Calculated properties

rhombohedral TaS2 (tantalum disulfide) (space group R3m) (at p = 6 GPa) was studied in r2SCAN+D3(BJ), where its density of states within about 0.2 eV of the Fermi level equals 0.711 states/eV per atom and its mean Fermi velocity equals 2.957 10⁵ m/s.
monoclinic Sr3RhBi (space group C2/m) was studied in r2SCAN+rVV10, where its states at Fermi level with spin-orbit coupling equals 0.27 per eV per atom.